compound  space group  theory  result
CsRbWS4  P2_1/m, No. 11  r2SCAN+rVV10  maximum phonon frequency 494 1/cm; highest long-wavelength LO phonon frequency ωLO 494 1/cm; DOS-weighted average phonon frequency ωav 173 1/cm; Debye temperature from the mean phonon frequency 332 K; largest phonon band gap 249 1/cm; vibrational zero-point energy 32.2 meV atom⁻¹
MgCu3Zn3  P6_3/m, No. 176  r2SCAN  absolute value of the nuclear quadrupole coupling constant of copper 8.21 MHz; highest Cu NQR frequency 4.27 MHz; EFG tensor eigenvalue Vzz for Zn 0.69 ×10²¹ V/m²; EFG asymmetry parameter η at the Zn site 0.87; absolute value of the nuclear quadrupole coupling constant of zinc 2.02 MHz; highest Zn NQR frequency 0.547 MHz